According to DFT (r2SCAN), intermetallic CuGa5 (No. 11) has a volume of the conventional unit cell (Z = 2) of 208.6 Å³.
According to DFT (LDA), BaAgS2 (barium silver sulfide) (No. 123) has a volume of the conventional unit cell (4 atoms) of 97.06 Å³ and a volume per atom of 24.26 Å³.
According to rMS-RPBEl, TaNbPd2 (P4/mmm) has a volume of the conventional unit cell (4 atoms) of 63.86 Å³.
According to DFT-PBEsol, C14 NbCo2 has a volume of the conventional unit cell (Z = 4) of 146.4 Å³ and a volume per atom of 12.20 Å³.